Computed values

Crystal	Symmetry	Theory	Result
rhombohedral Cu3LaO6	R-3, no. 148	r2SCAN	volume of the conventional unit cell (hexagonal axes) 338.1 Å³; number of atoms in the cell 30; volume per atom 11.27 Å³
CuTiF6	P-1	r2SCAN+U	volume of the conventional unit cell (Z = 1) 101.3 Å³
Ti	Fm-3m	PBEsol	volume of the conventional unit cell (4 atoms) 66.52 Å³
rhombohedral GePb2C2	R3m, no. 160	r2SCAN+rVV10	volume of the conventional unit cell (hexagonal axes, 30 atoms) 563.6 Å³; volume per atom 18.79 Å³
monoclinic PtMnLu2O6	P21/c, no. 14	PBE+U	volume of the conventional unit cell (Z = 2) 236.2 Å³; volume per atom 11.81 Å³
trigonal Ba3SeTe2	P-3m1, no. 164	r2SCAN	volume of the conventional unit cell (Z = 1) 248.8 Å³
monoclinic GaInSc2S6	Cm, no. 8	PBEsol	volume of the conventional unit cell 421.8 Å³; number of formula units Z 2; volume per atom 21.09 Å³
cubic Si3Ge5	P-43m, no. 215	RPBE	volume of the conventional unit cell 184.2 Å³; number of atoms in the cell 8; volume per atom 23.02 Å³